Calculated properties

Crystal	Space group	System	Theory	Result
MnCo2Zn2	No. 166	-	r2SCAN meta-GGA	N(EF) 0.48 per eV per atom
Ag2CdSe4	No. 88	under 8 GPa pressure	MACE-MPA-0 (machine-learned potential)	lowest optical-branch frequency at the BZ center (negative for an imaginary mode) -26.34 cm-1
Ge2Te3	No. 148	-	rev-vdW-DF2	density 5.35 g/cm3; decomposition energy (negative if stable) 101 meV/atom
Ba2CuPaS5	No. 36	-	r2SCAN+rVV10	distance between the nearest copper and sulfur atoms 2.27 Å; distance between the nearest protactinium and sulfur atoms 2.55 Å; distance between the nearest barium and sulfur atoms 3.00 Å